Simulation summary

Calculations on tetragonal BeBa₂N₂ (space group No. 139) (ε_[100] = -1.5%, uniaxial) with r2SCAN yield a lowest ω_opt(Γ) (< 0 if imaginary) of 70.51 1/cm.

Calculations on orthorhombic BiBa₂ (space group No. 62) with r2SCAN+rVV10 yield a total magnetic moment per atom of 0.33 μB per atom.

With r2SCAN+rVV10, we obtain for Bi₀.₅₆Ta₀.₄₄Ox glass (remark: a learned potential made the glass) a material density of 8.309 g cm⁻³, a modulus of elasticity of 69.576 GPa, an average coordination number of the cations of 5.672, a mean bond length of 2.168 angstrom and a formation energy of -2.251 eV atom⁻¹.

With HSE06, we obtain for N on the S site in monoclinic Pt₂CuS₄ (space group No. 10) (Wyck. 4o, x/a = 0.28, y/b = 0.27, z/c = 0.23) an acceptor level (0/-) above E_v of 0.19 eV and an acceptor level (0/-) below E_c of 0.71 eV.

Calculations on orthorhombic PtSc₃C₄ (space group No. 71) with r2SCAN yield a CIELAB lightness L* of 71, an a* of -4, a b* of 5 and a CIELAB chroma of 6.

Calculations on orthorhombic ordered TaNb₂Ga₀.₅Al₁.₅ (space group No. 71) with r2SCAN+rVV10 yield a formation enthalpy of -0.37 eV atom⁻¹.

Calculations on Zn (space group Fm-3m) (no spin) with r2SCAN yield a formation enthalpy of 0.03 eV atom⁻¹.

With r2SCAN+rVV10, we obtain for rhombohedral GaGeSb (space group No. 166) (remark: metallic, and in good metals electrons carry most of the heat) a ratio of bulk to shear moduli (K/G) of 1.64, a longitudinal wave velocity of 4.39 km s⁻¹, a sound velocity v_T (shear mode) of 2.55 km s⁻¹, an average elastic wave velocity v_m of 2.83 km s⁻¹, a θ_D of 282 K and an amorphous limit of the lattice thermal conductivity of 0.59 W m-1 K-1.

Calculations on AuSn2P (space group R-3m) with r2SCAN yield a bulk modulus B of 78 GPa.

With r2SCAN, we obtain for monoclinic SnCa₂O₂S₂ (space group No. 12) (for T = 600 K) a phonon thermal conductivity (κ_ph) of 1.9 W m-1 K-1, an isotopically pure lattice thermal conductivity of 1.9 W m-1 K-1, a polycrystalline lattice thermal conductivity (100 nm grain size) of 1.6 W m-1 K-1, a lattice thermal diffusivity of 0.86 mm²/s, a C_V per unit volume of 2.19 MJ/(m³ K) and an anharmonic phonon linewidth as a percentage of phonon frequency (weighted by heat capacity) of 6.4.

With r2SCAN, we obtain for hexagonal SnGa₃Ag₃ (space group No. 194) an electric field gradient V_zz at Ag of 1.69 ×10²¹ V/m², an Ag quadrupolar asymmetry parameter η_Q of 0.75, an electric field gradient V_zz at Ga of -4.15 ×10²¹ V/m², a Ga quadrupolar asymmetry parameter η_Q of 0.50, a Ga NQCC (absolute value) of 17.1 MHz and a highest-frequency Ga NQR line of 8.92 MHz.

Calculations on orthorhombic Ag₆Ba₅ (space group No. 65) with r2SCAN yield a hyperbolic window width of 0.00 eV and an interband ε_2 averaged over 800–2500 nm of 25.

Calculations on monoclinic Al₂CaSr₂P₄ (space group No. 12) with r2SCAN yield a √⟨u²⟩ per Cartesian component for Sr at 298 K of 0.104 angstrom, a √⟨u²⟩ per Cartesian component for Ca at 298 K of 0.093 angstrom, a √⟨u²⟩ per Cartesian component for Al at 298 K of 0.089 angstrom and a √⟨u²⟩ per Cartesian component for P at 298 K of 0.089 angstrom.

Calculations on hexagonal In₃Au₂Pd₃ (space group No. 193) with r2SCAN yield a hyperbolic window width of 0.00 eV and an interband ε_2 averaged over 800–2500 nm of 41.

With r2SCAN, we obtain for orthorhombic Pt₂La₂Ge (space group No. 71) a reflectance at 450 nm of 46 %, a reflectance at 550 nm of 52 %, a reflectance at 633 nm of 52 % and a reflectance at 650 nm of 52 %.

Calculations on HfGeS4 (space group Cmc21) with r2SCAN+rVV10 yield a rate of change of the band gap with pressure of -67.8 meV/GPa, a calculated volume deformation potential of the band gap a_V of 1.88 eV, a calculated direct-gap volume deformation potential a_V of 2.30 eV and a bulk modulus −V(∂P/∂V) of 27.8 GPa.

With r2SCAN, we obtain for B3 BeS (pressurized to 3 GPa) a volume per atom of 14.0 A^3/atom.

Calculations on CaSi2O5 (space group P-1) with r2SCAN yield an upper limit of the phonon spectrum of 1093 1/cm, a zone-center wavenumber ν_LO of the highest longitudinal mode of 1085 1/cm, an average phonon frequency ⟨ω⟩ of 502 1/cm, a first-moment Debye temperature of 964 K, a width of the largest phonon bandgap of 18 1/cm and a zero-point energy of 93.4 meV atom⁻¹.

Calculations on monoclinic GdLa₁₅O₂₄ (space group No. 5) with HSE06 yield a calculated VBM–CBM gap of 4.96 eV.

With r2SCAN+rVV10, we obtain for monoclinic C₈H₇NO₂ (space group No. 4) an average Bader volume per C atom of 9.4 Å^3, an average Bader volume per H atom of 5.4 Å^3, an average Bader volume per O atom of 18.5 Å^3 and an average Bader volume per N atom of 13.5 Å^3.

Calculations on GaSiTe (space group R-3m) with r2SCAN+rVV10 yield a u_rms of Ga along c at 298 K of 0.113 angstrom, a root-mean-square displacement of gallium perpendicular to the c axis at 298 K of 0.113 angstrom, a u_rms of Si along c at 298 K of 0.108 angstrom, a root-mean-square displacement of silicon perpendicular to the c axis at 298 K of 0.099 angstrom, a u_rms of Te along c at 298 K of 0.121 angstrom and a root-mean-square displacement of tellurium perpendicular to the c axis at 298 K of 0.105 angstrom.

Calculations on orthorhombic Co₃C (space group No. 62) with r2SCAN, for its lowest face yield a γ_s of 1.98 J m-2 and a work function Φ of 5.06 eV.

With r2SCAN+rVV10 with HSE06 band edges, we obtain for NiAl (110)/LiYF₄ (101) a Schottky barrier Φ_n of 3.87 eV.

Calculations on orthorhombic Cu₂RaTe₂ (space group No. 62) with r2SCAN+rVV10 yield a total magnetic moment per atom of 0.00 μB per atom.